Within r2SCAN+rVV10, CaLaThB3N6 (P-1, no. 2) is found to have a bulk modulus K of 138 GPa.
Within r2SCAN with HSE06 band edges, N on O's site in Cu2O (Pn-3m) (in the growth that favours it most) is found to have an E_f(q = 0, EF = E_VBM) of 2.96 eV and an E_f(q = -1, EF = E_VBM) of 3.21 eV.
Within r2SCAN with HSE06 band edges, Sr on Zr's site in Sr6ZrO8 (Fm-3m) is found to have a (−2/−1) level relative to the valence band maximum of 1.81 eV and a (−2/−1) level's depth below the conduction band minimum of 3.49 eV.
Holes in SrHfF6 (P2_1/c, no. 14) was studied in r2SCAN+SOC (remark: The holes are so heavy that they may hop rather than move in bands, which the calculation assumes), where its Seebeck coefficient α for a doping density of 1e+18/cm³ at 900 K equals 928 μV K⁻¹, its Seebeck coefficient α for a doping density of 1e+19/cm³ at 900 K equals 730 μV K⁻¹, its Seebeck coefficient α for a doping density of 1e+20/cm³ at 900 K equals 532 μV K⁻¹ and its Seebeck coefficient α for a doping density of 1e+21/cm³ at 900 K equals 333 μV K⁻¹.
Within r2SCAN+rVV10 with HSE06 band edges, an In interstitial in ScInTe3 (Cmc2_1, no. 36) (in the growth limit that most favours this defect) (remark: further charges may be stable) is found to have an E_f(q = +2, EF = E_VBM) of 0.55 eV and an E_f(q = +1, EF = E_VBM) of 0.76 eV.
Within r2SCAN, Ca2TiNbO6 (P2_1/m, no. 11) is found to have a dNN(Ti–O) of 1.99 Å, a dNN(Nb–O) of 2.00 Å and a dNN(Ca–O) of 2.35 Å.
Within r2SCAN+rVV10, magnesium metasilicate post-perovskite is found to have a calculated density of 4.14 g/cm^3, an energy relative to competing phases of 224 meV per atom and a cohesive energy of 5.92 eV atom⁻¹. When MgSiO3 (orthorhombic) is measured, the density is 3.198 g/cm³ (single crystal, 298 K, X-ray density).
La5ScAg4 (P4/mmm, no. 123) was studied in r2SCAN, where its ε2^inter(3 eV) equals 8.0 and its ε2^inter(5 eV) equals 4.7.
Within r2SCAN+rVV10, CuGa5Te8 (C2) is found to have a conduction-band effective mass of 0.21 mₑ.
Within HSE06, Ti2NiLi5 (I4/mmm, no. 139) is found to have a density of states within about 0.2 eV of the Fermi energy of 0.545 states/eV per atom.
SrFe2IrO6(O2) (P-1) was studied in r2SCAN+U, where its calculated density equals 5.84 g/cm^3.
Within r2SCAN+D3(BJ), ordered In0.75Ga0.25Se (R3m, no. 160) (under uniaxial strain of +0.8% in the [11-20] direction) is found to have a lowest zone-center optical phonon frequency (negative if imaginary) of 17.11 cm⁻¹.